Calculated properties

Crystal	Space group	Theory	Result
tetragonal intermetallic LaNiIn5	P4/mmm, tetragonal	DFT-r2SCAN	Fermi-level DOS projected onto La 5d orbitals (per eV per La atom) 0.54; Fermi-level DOS projected onto La 4f orbitals (per eV per La atom) 0.18; Fermi-level DOS projected onto Ni 3d orbitals (per eV per Ni atom) 0.51; Fermi-level DOS projected onto In 5s orbitals (per eV per In atom) 0.083; Fermi-level DOS projected onto In 5p orbitals (per eV per In atom) 0.32
tetragonal ScZrV2Sb2 (scandium zirconium vanadium antimonide)	I4mm, tetragonal	DFT-r2SCAN	Fermi-level DOS projected onto Sc 3d orbitals (per eV per Sc atom) 0.45; Fermi-level DOS projected onto Zr 4d orbitals (per eV per Zr atom) 0.66; Fermi-level DOS projected onto V 3d orbitals (per eV per V atom) 0.55; Fermi-level DOS projected onto Sb 5s orbitals (per eV per Sb atom) 0.007; Fermi-level DOS projected onto Sb 5p orbitals (per eV per Sb atom) 0.065